Calculated properties

crystal; symmetry; case; theory; remark; result
GaP; -; S_i migration, zinc-blende, charge state 0; CCSD(T) embedded in RPA+; -; migration barrier in all three dimensions 0.99 eV
GeO2; P3_121; interstitial vanadium diffusion, α-quartz, charge state +2, unpaired electrons: 3; r2SCAN meta-GGA; -; "Em along [0 0 1] 0.32 eV; migration barrier ΔEm in all three dimensions (upper limit) 1.66 eV"
Ga2O3; -; Va_Ga-mediated Y_Ga diffusion, β-phase, charge state -3; RPA+ on r2SCAN's orbitals; "r2SCAN's barrier changed by +0.34 eV from the smaller supercell to the larger, so it may not be converged in the cell's size; In r2SCAN a form with the empty site further from the guest, or the host further rearranged, lies up to 0.2 eV below the lowest compact form; this method missed its lab check"; Em along [0 1 0] 1.84 eV
HfSiO4; I41/amd; Ta migration by the interstitial mechanism, zircon-type, charge +2, unpaired electrons: 1; r2SCAN meta-GGA; -; "Em along [0 0 1] 0.28 eV; migration barrier ΔEm in all three dimensions (upper limit) 2.53 eV"
Mg2Rh5GeB2; P4/mbm; B vacancy hopping, path: the easiest; r2SCAN on a learned potential's paths; -; migration barrier 2.34 eV
SiO2; P3221; K migration by the interstitial mechanism, α-quartz, charge +1; HSE06 hybrid DFT; -; Em along [0 0 1] 0.20 eV
AlN; P6_3mc; Va_Al-mediated Ge_Al diffusion, wurtzite, charge state -2; HSE06 hybrid DFT; -; "migration barrier in the (0 0 1) plane 2.56 eV; highest TS energy among impurity hops 2.56 eV"
In2O3; -; Ca_i migration, bixbyite, charge state +2; HSE06 hybrid DFT; this method missed its lab check; migration barrier in all three dimensions 1.34 eV
Ti2InN MAX phase; -; N vacancy hopping, path: the easiest; r2SCAN on a learned potential's paths; -; migration barrier 3.32 eV
YF3; Pnma; Si_i migration, orthorhombic, charge state +4; r2SCAN meta-GGA; 1 of the search's elastic bands or relaxations gave no result, which could hide a lower path; "Em along [0 1 0] 2.35 eV; migration barrier ΔEm in all three dimensions (upper limit) 2.64 eV"
ZnO; P6_3mc; Pt_i migration, wurtzite, charge state +1, unpaired electrons: 1; r2SCAN meta-GGA; -; "migration barrier in the (0 0 1) plane 0.67 eV; migration barrier ΔEm in all three dimensions (upper limit) 0.85 eV"
ZnTe; -; Br migration by the interstitial mechanism, zinc-blende, charge +1; r2SCAN meta-GGA; "The final single points moved r2SCAN's barrier by -0.15 eV, so it depends on the k-points, or on which electronic state a run finds; this method missed its lab check"; migration barrier in all three dimensions 0.55 eV
HfO2; -; O migration by the vacancy mechanism, monoclinic, charge +2; RPA+ on r2SCAN's orbitals; not checked against measurements; migration barrier for a second-nearest-neighbor hop of 2.57 Å 0.37 eV
GaSb; -; S migration by the interstitial mechanism, zinc-blende, charge 0; RPA+ on r2SCAN's orbitals; The final single points moved r2SCAN's barrier by -0.23 eV, so it depends on the k-points, or on which electronic state a run finds; migration barrier in all three dimensions 0.81 eV
ZnS; -; Al_i migration, zinc-blende, charge state +1; RPA+ on HSE06's orbitals; this method missed its lab check; migration barrier in all three dimensions 0.89 eV
SnO; P4/nmm; C migration by the vacancy mechanism, tetragonal, on O's site, paired with a vacancy of O, charge 0; HSE06 hybrid DFT; -; "migration barrier in the (0 0 1) plane 1.06 eV; highest TS energy among impurity hops 1.05 eV"